When ZrTa3C4 (space group C2/m) is calculated with PET-OMAD-S (machine-learned potential), the unit cell volume is 180.9 Å³, the number of atoms in the cell is 16 and the volume per atom is 11.30 Å³.

We ran HSE12s on AlB2-type BaGa2 and found that its conventional cell volume is 88.20 Å³, its number of formula units Z is 1 and its volume per atom is 29.40 Å³.